[r2SCAN] In₂Pd₈Te (space group P4/mmm): mean atoms-in-molecules (AIM) charge on Pd = -0.25 e, mean atoms-in-molecules (AIM) charge on In = 0.85 e, mean atoms-in-molecules (AIM) charge on Te = 0.30 e
[r2SCAN] Mg₄B₆O₁₃ (space group I4̄3m): dNN(B–O) = 1.47 Å, dNN(Mg–O) = 1.96 Å
[r2SCAN] Ta₄CTe₅ (space group C2/m): ratio of absorption cross-section to particle volume for a small sphere suspended in water at wavelengths of 400 to 700 nm = 13 μm²/μm³, ratio of absorption cross-section to particle volume for a small sphere suspended in water at wavelengths of 700 to 1350 nm = 6.1 μm²/μm³
[r2SCAN with HSE06 band edges] VN contact to AlP(001) (remark: this method failed a lab check: a barrier's change between two contacts on one III–V crystal; this method failed a lab check: a barrier's change between two nitrides or other such compounds on Si or Ge): n-type barrier height = 1.06 eV, p-type barrier height = 1.20 eV
[r2SCAN] Ga₄CuY (space group Cmcm): plasma frequency = 4.86 eV, rms Fermi velocity ⟨v_F²⟩^(1/2) = 7.30 ×10⁵ m/s, bulk resistivity × electron mean free path = 16.4 ×10⁻¹⁶ Ω m², ωp,min = 4.34 eV, maximum plasma energy ħω_p = 5.28 eV, product of bulk resistivity and mean free path (ρ0λ) along the optimal axis = 14.4 ×10⁻¹⁶ Ω m²
[r2SCAN] Au₄Ag₂Pt (space group C2/m): Ag-site Vzz = -5.45 ×10²¹ V/m², electric field gradient asymmetry η at the silver nucleus = 0.44
[r2SCAN+rVV10] Y₃Al₅O₁₂(110)/GaSb(110) stack: shortest distance across the interface = 1.81 Å
[r2SCAN+rVV10] AlCrF₆ (space group P3̄1c): maximum site-projected spin moment = 2.555 μB
[r2SCAN with HSE06 band edges] beta-NbON, Hᵢ, optimal growth conditions for forming the defect: defect formation energy of the +1 charge state for EF at the valence band edge = -0.81 eV, defect formation energy of the 0 charge state for EF at the valence band edge = 1.94 eV, defect formation energy of the -1 charge state for EF at the valence band edge = 4.69 eV
[r2SCAN] Ga₄Ir₅Co (space group P4/mmm): electric field gradient asymmetry η at the cobalt nucleus = 0.00
[r2SCAN] In₃CoY₈ (space group P6₃mc), (0001)-oriented surface, outermost layer 3 Y, subsurface Y: WF = 3.0 eV
[r2SCAN] Cu3Au-type Pt₃Mn, neutral v_Mn, Mn-rich conditions: ΔEf = 2.9 eV
[r2SCAN] GaLi₂ (space group Cmcm): plasma frequency = 5.38 eV, rms Fermi velocity ⟨v_F²⟩^(1/2) = 8.93 ×10⁵ m/s, bulk resistivity × electron mean free path = 15.8 ×10⁻¹⁶ Ω m², ωp,min = 4.32 eV, maximum plasma energy ħω_p = 6.29 eV, product of bulk resistivity and mean free path (ρ0λ) along the optimal axis = 11.7 ×10⁻¹⁶ Ω m²
[HSE06] ringwoodite (Mg₂SiO₄), [111] axis strained uniaxially by -1.5%: calculated minimum vertical band gap = 7.094 eV [experiment: unstrained Mg2SiO4 (forsterite, Pnma): band gap 7.8 eV]
[r2SCAN] RhTi₂ (space group I4/mmm): ΔEf = -0.7 eV per atom
[r2SCAN+rVV10] CdSb₂S₄ (space group C2/m): hull distance = 26 meV atom⁻¹, atomisation energy per atom = 3.17 eV per atom, crystal density = 4.27 g cm⁻³, ΔEf with SOC = -0.419 eV per atom